DFT results

| Formula | Space group | Method | Remark | Result |
|---|---|---|---|---|
| Ti13Ir4Pd15N6 | Pm-3m | GGA-PBEsol | - | magnetic moment 0.00 μB/formula unit |
| 1T-vanadium diselenide | - | HSE06+D3 | in its own antiferromagnetic order | magnetic moment 0.00 μB per formula unit |